Nb4MoSi3 (niobium molybdenum silicide) [I4/mcm] by r²SCAN → volume 16 Å³ per atom